DFT results

Compound & Functional & Remark & Result \\
\hline
film of cubic ZrOS (100) on hexagonal MoSe$_{2}$ (0001), fit 2 & r2SCAN+rVV10 with HSE06 band edges & - & E$_{v}$(ZrOS) - E$_{v}$(MoSe$_{2}$) 0.391 eV; E$_{c}$(ZrOS) - E$_{c}$(MoSe$_{2}$) 2.47 eV \\
film of tetragonal MgF$_{2}$ (110) on cubic PbS (110), fit 3 & r2SCAN+rVV10 with HSE06 band edges & - & E$_{v}$(MgF$_{2}$) - E$_{v}$(PbS) -6.42 eV; E$_{c}$(MgF$_{2}$) - E$_{c}$(PbS) 2.77 eV \\
R-3c AlF3(11-20) on P3121 Te(10-10) & r2SCAN+rVV10 with HSE06 band edges & - & E$_{v}$(AlF$_{3}$) - E$_{v}$(Te) -9.13 eV; E$_{c}$(AlF$_{3}$) - E$_{c}$(Te) 1.20 eV \\
I-42d ZnGeAs2(110) on P-4m2 InGaP2(112) [zincblende (110)], fit 2 & HSE06 & not checked against measurements & E$_{v}$(ZnGeAs$_{2}$) - E$_{v}$(InGaP$_{2}$) 0.45 eV; E$_{c}$(ZnGeAs$_{2}$) - E$_{c}$(InGaP$_{2}$) -0.30 eV \\
film of orthorhombic K$_{2}$PtS$_{2}$ (001) on TiO$_{2}$ (101) (I4$_{1}$/amd) & r2SCAN+rVV10 with HSE06 band edges & - & E$_{v}$(K$_{2}$PtS$_{2}$) - E$_{v}$(TiO$_{2}$) 3.01 eV; E$_{c}$(K$_{2}$PtS$_{2}$) - E$_{c}$(TiO$_{2}$) 1.82 eV \\
film of cubic BaO (100) on cubic GaP (100) & r2SCAN+rVV10 with HSE06 band edges & - & E$_{v}$(BaO) - E$_{v}$(GaP) -1.78 eV; E$_{c}$(BaO) - E$_{c}$(GaP) -0.76 eV \\
film of hexagonal CdS (11$\bar{2}$0) on M-NdNbO$_{4}$ (110) & r2SCAN+rVV10 with HSE06 band edges & 4f levels left out & E$_{v}$(CdS) - E$_{v}$(NdNbO$_{4}$) 0.378 eV; E$_{c}$(CdS) - E$_{c}$(NdNbO$_{4}$) -2.62 eV \\
film of tetragonal Si$_{3}$Ge (112) [diamond structure (110)] on cubic SiGe (110) & r2SCAN+rVV10 with HSE06 band edges & - & E$_{v}$(Si$_{3}$Ge) - E$_{v}$(SiGe) -0.209 eV; E$_{c}$(Si$_{3}$Ge) - E$_{c}$(SiGe) -0.392 eV \\